DyPd2Ga (space group Pnma) / DFT-r2SCAN / density of states at the Fermi level: 0.54 per eV per atom